{"formula": "Sr6As2PSe", "sg": "P21/c", "xc": "r2SCAN+rVV10", "ΔE_hull [meV per atom]": 106, "atomisation energy per atom [eV atom⁻¹]": 3.79, "total DOS at the Fermi energy [per eV per atom]": 0.21, "unenhanced Sommerfeld coefficient γ [mJ/(mol K²)]": 4.9, "density ρ [g/cm³]": 3.87}
{"formula": "LaCu2GeP", "sg": "P4/nmm", "xc": "DFT (r2SCAN)", "ΔE_hull [meV per atom]": 0.0, "atomisation energy per atom [eV atom⁻¹]": 4.54, "total DOS at the Fermi energy [per eV per atom]": 0.10, "unenhanced Sommerfeld coefficient γ [mJ/(mol K²)]": 1.20, "density ρ [g/cm³]": 7.13}
{"formula": "CaV2Ru3", "sg": "P4/mmm", "xc": "DFT (r2SCAN)", "ΔE_hull [meV per atom]": 71, "atomisation energy per atom [eV atom⁻¹]": 5.23, "total DOS at the Fermi energy [per eV per atom]": 0.64, "unenhanced Sommerfeld coefficient γ [mJ/(mol K²)]": 9.00, "density ρ [g/cm³]": 7.99}
{"formula": "Ti2BiSb3", "sg": "Fmm2", "xc": "DFT (r2SCAN)", "ΔE_hull [meV per atom]": 54, "atomisation energy per atom [eV atom⁻¹]": 3.56, "total DOS at the Fermi energy [per eV per atom]": 0.22, "unenhanced Sommerfeld coefficient γ [mJ/(mol K²)]": 3.12, "density ρ [g/cm³]": 8.31, "formation energy per atom including spin-orbit coupling [eV atom⁻¹]": -0.327}
{"formula": "NaYCu2Sb2", "sg": "P-3m1", "xc": "DFT (r2SCAN)", "ΔE_hull [meV per atom]": 1, "atomisation energy per atom [eV atom⁻¹]": 3.63, "total DOS at the Fermi energy [per eV per atom]": 0.14, "unenhanced Sommerfeld coefficient γ [mJ/(mol K²)]": 1.98, "density ρ [g/cm³]": 5.79, "formation energy per atom including spin-orbit coupling [eV atom⁻¹]": -0.617}
{"formula": "CuAgAuZn", "sg": "I-4m2", "xc": "DFT (r2SCAN)", "ΔE_hull [meV per atom]": 39, "atomisation energy per atom [eV atom⁻¹]": 3.00, "total DOS at the Fermi energy [per eV per atom]": 0.27, "unenhanced Sommerfeld coefficient γ [mJ/(mol K²)]": 2.52, "density ρ [g/cm³]": 12.04, "formation energy per atom including spin-orbit coupling [eV atom⁻¹]": -0.095}
{"formula": "LiIr", "sg": "P-6m2", "xc": "DFT (r2SCAN)", "ΔE_hull [meV per atom]": 24, "atomisation energy per atom [eV atom⁻¹]": 4.61, "total DOS at the Fermi energy [per eV per atom]": 0.54, "unenhanced Sommerfeld coefficient γ [mJ/(mol K²)]": 2.54, "density ρ [g/cm³]": 12.48, "formation energy per atom including spin-orbit coupling [eV atom⁻¹]": -0.265}
{"formula": "La2Ni2Ga", "sg": "P4/mbm", "xc": "DFT (r2SCAN)", "ΔE_hull [meV per atom]": 64, "atomisation energy per atom [eV atom⁻¹]": 4.41, "total DOS at the Fermi energy [per eV per atom]": 0.69, "unenhanced Sommerfeld coefficient γ [mJ/(mol K²)]": 8.15, "density ρ [g/cm³]": 7.30}
{"formula": "La2CuAgSi2", "sg": "P-6m2", "xc": "DFT (r2SCAN)", "ΔE_hull [meV per atom]": 26, "atomisation energy per atom [eV atom⁻¹]": 4.62, "total DOS at the Fermi energy [per eV per atom]": 0.26, "unenhanced Sommerfeld coefficient γ [mJ/(mol K²)]": 3.72, "density ρ [g/cm³]": 6.18}
{"formula": "NiVSe3", "sg": "Ama2", "xc": "r2SCAN+rVV10", "ΔE_hull [meV per atom]": 154, "atomisation energy per atom [eV atom⁻¹]": 4.13, "total DOS at the Fermi energy [per eV per atom]": 0.61, "unenhanced Sommerfeld coefficient γ [mJ/(mol K²)]": 7.20, "density ρ [g/cm³]": 5.49}
{"formula": "Sr3Pd4Ge4", "sg": "Immm", "xc": "DFT (r2SCAN)", "ΔE_hull [meV per atom]": 0.0, "atomisation energy per atom [eV atom⁻¹]": 4.16, "total DOS at the Fermi energy [per eV per atom]": 0.44, "unenhanced Sommerfeld coefficient γ [mJ/(mol K²)]": 11.3, "density ρ [g/cm³]": 6.71}
{"formula": "SrNi4In6", "sg": "I-42m", "xc": "DFT (r2SCAN)", "ΔE_hull [meV per atom]": 41, "atomisation energy per atom [eV atom⁻¹]": 3.45, "total DOS at the Fermi energy [per eV per atom]": 0.49, "unenhanced Sommerfeld coefficient γ [mJ/(mol K²)]": 12.8, "density ρ [g/cm³]": 7.76}
{"formula": "CuCo2Fe3(PO4)6", "sg": "P1", "xc": "r2SCAN+U", "ΔE_hull [meV per atom]": 95, "total DOS at the Fermi energy [per eV per atom]": 0.12, "unenhanced Sommerfeld coefficient γ [mJ/(mol K²)]": 10.1, "density ρ [g/cm³]": 3.61}
{"formula": "TaRh6Pt5", "sg": "Cmmm", "xc": "DFT (r2SCAN)", "ΔE_hull [meV per atom]": 26, "atomisation energy per atom [eV atom⁻¹]": 6.03, "total DOS at the Fermi energy [per eV per atom]": 1.07, "unenhanced Sommerfeld coefficient γ [mJ/(mol K²)]": 30.4, "density ρ [g/cm³]": 16.79, "formation energy per atom including spin-orbit coupling [eV atom⁻¹]": -0.286}
{"formula": "Ti4NbRu5", "sg": "P4/mmm", "xc": "DFT (r2SCAN)", "ΔE_hull [meV per atom]": 8, "atomisation energy per atom [eV atom⁻¹]": 6.39, "total DOS at the Fermi energy [per eV per atom]": 0.35, "unenhanced Sommerfeld coefficient γ [mJ/(mol K²)]": 8.3, "density ρ [g/cm³]": 8.94}
{"formula": "LiMgPtSn", "sg": "F-43m", "xc": "DFT (r2SCAN)", "ΔE_hull [meV per atom]": 0.0, "atomisation energy per atom [eV atom⁻¹]": 3.77, "total DOS at the Fermi energy [per eV per atom]": 0.26, "unenhanced Sommerfeld coefficient γ [mJ/(mol K²)]": 2.44, "density ρ [g/cm³]": 8.59, "formation energy per atom including spin-orbit coupling [eV atom⁻¹]": -0.694}
{"formula": "Fe5Pd", "sg": "Cmmm", "xc": "DFT (r2SCAN)", "ΔE_hull [meV per atom]": 29, "atomisation energy per atom [eV atom⁻¹]": 4.59, "total DOS at the Fermi energy [per eV per atom]": 0.58, "unenhanced Sommerfeld coefficient γ [mJ/(mol K²)]": 8.16, "density ρ [g/cm³]": 8.52}
{"formula": "Hf4IrCu", "sg": "P4/mmm", "xc": "DFT (r2SCAN)", "ΔE_hull [meV per atom]": 58, "atomisation energy per atom [eV atom⁻¹]": 6.50, "total DOS at the Fermi energy [per eV per atom]": 0.47, "unenhanced Sommerfeld coefficient γ [mJ/(mol K²)]": 6.66, "density ρ [g/cm³]": 14.34, "formation energy per atom including spin-orbit coupling [eV atom⁻¹]": -0.427}
{"formula": "Mg3Sn2", "sg": "R-3c", "xc": "DFT (r2SCAN)", "ΔE_hull [meV per atom]": 86, "atomisation energy per atom [eV atom⁻¹]": 2.48, "total DOS at the Fermi energy [per eV per atom]": 0.16, "unenhanced Sommerfeld coefficient γ [mJ/(mol K²)]": 1.85, "density ρ [g/cm³]": 4.11, "formation energy per atom including spin-orbit coupling [eV atom⁻¹]": -0.150}
{"formula": "MgNi2P", "sg": "Pnma", "xc": "DFT (r2SCAN)", "ΔE_hull [meV per atom]": 0.0, "atomisation energy per atom [eV atom⁻¹]": 4.18, "total DOS at the Fermi energy [per eV per atom]": 0.35, "unenhanced Sommerfeld coefficient γ [mJ/(mol K²)]": 3.32, "density ρ [g/cm³]": 5.71}
{"formula": "Y2PdPt3Si4", "sg": "P-4m2", "xc": "DFT (r2SCAN)", "ΔE_hull [meV per atom]": 0.0, "atomisation energy per atom [eV atom⁻¹]": 5.94, "total DOS at the Fermi energy [per eV per atom]": 0.43, "unenhanced Sommerfeld coefficient γ [mJ/(mol K²)]": 10.2, "density ρ [g/cm³]": 9.51, "formation energy per atom including spin-orbit coupling [eV atom⁻¹]": -1.132}
{"formula": "La6Mg2CO", "sg": "Fm-3m", "xc": "DFT (r2SCAN)", "ΔE_hull [meV per atom]": 0.0, "atomisation energy per atom [eV atom⁻¹]": 4.50, "total DOS at the Fermi energy [per eV per atom]": 0.88, "unenhanced Sommerfeld coefficient γ [mJ/(mol K²)]": 20.8, "density ρ [g/cm³]": 5.32}
{"formula": "Hf2RhSi2", "sg": "P4/mbm", "xc": "DFT (r2SCAN)", "ΔE_hull [meV per atom]": 6, "atomisation energy per atom [eV atom⁻¹]": 6.51, "total DOS at the Fermi energy [per eV per atom]": 0.45, "unenhanced Sommerfeld coefficient γ [mJ/(mol K²)]": 5.25, "density ρ [g/cm³]": 10.61, "formation energy per atom including spin-orbit coupling [eV atom⁻¹]": -1.008}
{"formula": "Sc2TaC3", "sg": "C2/m", "xc": "DFT (r2SCAN)", "ΔE_hull [meV per atom]": 69, "atomisation energy per atom [eV atom⁻¹]": 7.16, "total DOS at the Fermi energy [per eV per atom]": 0.40, "unenhanced Sommerfeld coefficient γ [mJ/(mol K²)]": 5.64, "density ρ [g/cm³]": 7.08, "formation energy per atom including spin-orbit coupling [eV atom⁻¹]": -0.682}